First-principles data

Q: What does r²SCAN+rVV10 give for cubic TaN(100) on NbAs(001)?
A: The shortest distance across the interface is 2.23 Å.

Q: What does r²SCAN+rVV10 give for NbAs(001) on BaNiO₃(112̄0)?
A: The shortest distance across the interface is 1.81 Å.

Task: estimate the r²SCAN+rVV10 result for SrAg₅(101̄0) on MgCN₂(112̄0).
Answer: shortest distance across the interface 2.60 Å and dipole-induced potential shift at the interface 0.31 eV

Q: What does r²SCAN+rVV10 give for NiSb₂(110) on BaWO₄(001)?
A: The shortest distance across the interface is 2.10 Å and the dipole-induced potential shift at the interface is 0.724 eV.

Q: What does r²SCAN+rVV10 give for HfIr₃(110) on ScAl₃N₄(010) [wurtzite (11-20)]?
A: The shortest distance across the interface is 1.95 Å and the dipole-induced potential shift at the interface is 1.26 eV.

Q: What does r²SCAN+rVV10 give for cubic ZnS(100) on AlP(100), lattice match 2?
A: The minimum film–substrate interatomic distance is 2.31 Å.

Q: What does r²SCAN+rVV10 give for P4/mmm TiAl(101) on P21/c Ag2SiS3(001)?
A: The shortest distance across the interface is 2.29 Å and the dipole-induced potential shift at the interface is 0.193 eV.

Q: What does r²SCAN+rVV10 give for TiAlN₂(001) [rock salt (100)] on P(010)?
A: The shortest distance across the interface is 2.64 Å and the dipole-induced potential shift at the interface is -2.71 eV.